DFT results

We ran r2SCAN with spin–orbit coupling on Ir2CoCa2 in Immm and found that its Co orbital moment for magnetization along the c axis is 0.082 μ_B.
We ran r2SCAN with spin–orbit coupling on In5Fe2Zr4 in P2/m and found that its Fe orbital moment for magnetization along the b axis is 0.037 μ_B.